First-principles data

According to BLYP, PbNa2GeSe4 [No. 8] (+0.75% biaxial strain in the (010) plane) has a calculated direct band gap of 1.559 eV.

At the WC level, GaSnRbF6 [No. 1] shows a calculated direct band gap of 4.590 eV.

According to DD-RSH-CAM, MgBaPH [No. 156] has a calculated direct band gap of 3.325 eV.

At the WC level, Pb3SSe2 [No. 164] (remark: doubtful: the gap is so narrow that the bands may be crossed or inverted) shows a calculated direct band gap of 0.110 eV.